Calculations on Na2YBiS4 (P2/m) with r2SCAN shifted to the HSE06 gap yield an absorption threshold for vertical transitions at α = 1 μm⁻¹ of 3.05 eV, a calculated offset of the absorption onset above the band gap of 0.33 eV, an absorption threshold for vertical transitions at α = 10 μm⁻¹ of 3.60 eV, an α at 589 nm (direct transitions only) of 0.00 per μm and an ideal solar cell efficiency for a 0.5 μm thick absorber with direct absorption only of 3.9 %.
Calculations on rhombohedral HgThCl6 (#148) with r2SCAN+rVV10 shifted to the HSE06 gap yield an absorption threshold for vertical transitions at α = 1 μm⁻¹ of 4.12 eV, a calculated offset of the absorption onset above the band gap of 0.13 eV, an absorption threshold for vertical transitions at α = 10 μm⁻¹ of 4.65 eV, an α at 589 nm (direct transitions only) of 0.00 per μm and an ideal solar cell efficiency for a 0.5 μm thick absorber with direct absorption only of 0.0 %.
Calculations on monoclinic C8H18S2Te (#15) with r2SCAN+rVV10 shifted to the HSE06 gap yield an absorption threshold for vertical transitions at α = 1 μm⁻¹ of 4.07 eV, a calculated offset of the absorption onset above the band gap of 0.40 eV, an absorption threshold for vertical transitions at α = 10 μm⁻¹ of 4.33 eV, an α at 589 nm (direct transitions only) of 0.00 per μm and an ideal solar cell efficiency for a 0.5 μm thick absorber with direct absorption only of 0.2 %.
With r2SCAN+rVV10 shifted to the HSE06 gap, we obtain for trigonal RbErMgCl6 (#163) (remark: 4f levels left out) an absorption threshold for vertical transitions at α = 1 μm⁻¹ of 6.98 eV, a calculated offset of the absorption onset above the band gap of 0.04 eV, an absorption threshold for vertical transitions at α = 10 μm⁻¹ of 7.07 eV, an α at 589 nm (direct transitions only) of 0.00 per μm and an ideal solar cell efficiency for a 0.5 μm thick absorber with direct absorption only of 0.0 %.